{"formula": "VBaSi2O7", "sg": "No. 63", "case": "600 K", "xc": "r²SCAN+U", "median MFP of heat-carrying phonons [nm]": 14, "median phonon group velocity (heat-carrying modes) [km/s]": 3.2, "τ_median of heat-conducting phonons [ps]": 4.9}
{"formula": "MnCaOS", "sg": "No. 36", "case": "300 K", "xc": "DFT-r2SCAN", "median MFP of heat-carrying phonons [nm]": 25, "median phonon group velocity (heat-carrying modes) [km/s]": 2.7, "τ_median of heat-conducting phonons [ps]": 8.4}
{"formula": "NiMgGeO4", "sg": "No. 74", "case": "600 K", "xc": "r²SCAN+U", "median MFP of heat-carrying phonons [nm]": 55, "median phonon group velocity (heat-carrying modes) [km/s]": 4.2, "τ_median of heat-conducting phonons [ps]": 12}
{"formula": "SnPtSe4", "sg": "No. 10", "case": "300 K", "xc": "r²SCAN+rVV10", "median MFP of heat-carrying phonons [nm]": 61, "median phonon group velocity (heat-carrying modes) [km/s]": 2.3, "τ_median of heat-conducting phonons [ps]": 22}
{"formula": "LaFe2SnO6", "sg": "P1", "case": "at 600 K", "xc": "r²SCAN+U", "median MFP of heat-carrying phonons [nm]": 25, "median phonon group velocity (heat-carrying modes) [km/s]": 2.9, "τ_median of heat-conducting phonons [ps]": 7.1}
{"formula": "CrInLa3S7", "sg": "No. 1", "case": "300 K", "xc": "DFT-r2SCAN", "median MFP of heat-carrying phonons [nm]": 18, "median phonon group velocity (heat-carrying modes) [km/s]": 2.1, "τ_median of heat-conducting phonons [ps]": 8.7}
{"formula": "NdPdBi", "sg": "F-43m", "case": "at 300 K", "xc": "r²SCAN+rVV10", "median MFP of heat-carrying phonons [nm]": 29, "median phonon group velocity (heat-carrying modes) [km/s]": 1.9, "τ_median of heat-conducting phonons [ps]": 13}
{"formula": "Al2MgSe4", "sg": "No. 121", "case": "300 K", "xc": "r²SCAN+rVV10", "median MFP of heat-carrying phonons [nm]": 69, "median phonon group velocity (heat-carrying modes) [km/s]": 2.2, "τ_median of heat-conducting phonons [ps]": 27}
{"formula": "VNaF4", "sg": "No. 14", "case": "300 K", "xc": "r²SCAN+U", "median MFP of heat-carrying phonons [nm]": 5.0, "median phonon group velocity (heat-carrying modes) [km/s]": 2.2, "τ_median of heat-conducting phonons [ps]": 2.2}
{"formula": "NbLaCa2O6", "sg": "No. 7", "case": "300 K", "xc": "DFT-r2SCAN", "median MFP of heat-carrying phonons [nm]": 16, "median phonon group velocity (heat-carrying modes) [km/s]": 3.2, "τ_median of heat-conducting phonons [ps]": 4.6}
{"formula": "SrSe2", "sg": "No. 140", "case": "300 K", "xc": "r²SCAN+rVV10", "median MFP of heat-carrying phonons [nm]": 13, "median phonon group velocity (heat-carrying modes) [km/s]": 2.1, "τ_median of heat-conducting phonons [ps]": 6.2}
{"formula": "ThTe3", "sg": "P21/m", "case": "at 600 K", "xc": "r²SCAN+rVV10", "median MFP of heat-carrying phonons [nm]": 13, "median phonon group velocity (heat-carrying modes) [km/s]": 1.3, "τ_median of heat-conducting phonons [ps]": 9.0}
{"formula": "AgCrZrS4", "sg": "P2/m", "case": "at 300 K", "xc": "DFT-r2SCAN", "median MFP of heat-carrying phonons [nm]": 3.0, "median phonon group velocity (heat-carrying modes) [km/s]": 2.4, "τ_median of heat-conducting phonons [ps]": 1.3}
{"formula": "InCa3Na3P4", "sg": "No. 186", "case": "300 K", "xc": "DFT-r2SCAN", "median MFP of heat-carrying phonons [nm]": 20, "median phonon group velocity (heat-carrying modes) [km/s]": 2.5, "τ_median of heat-conducting phonons [ps]": 7.4}
{"formula": "hexagonal MoSi2", "case": "300 K", "xc": "DFT-r2SCAN", "median MFP of heat-carrying phonons [nm]": 48, "median phonon group velocity (heat-carrying modes) [km/s]": 4.6, "τ_median of heat-conducting phonons [ps]": 9.7}
{"formula": "AlInO3", "sg": "No. 148", "case": "300 K", "xc": "DFT-r2SCAN", "median MFP of heat-carrying phonons [nm]": 95, "median phonon group velocity (heat-carrying modes) [km/s]": 4.0, "τ_median of heat-conducting phonons [ps]": 20}